Computed values

HSE06 + SOC predicts that body-centered cubic silver phosphate has an intrinsic electrical conductivity divided by the relaxation time at 900 K of 0.00017 ×10¹⁸ per Ω m s.
PET-OMAD-S (machine-learned potential) predicts that Ag2CdSiSe3Te in Cm (-3% biaxial strain in the (100) plane) has a frequency of the lowest Γ-point optical mode (negative values denote imaginary frequencies) of 15.90 cm^-1.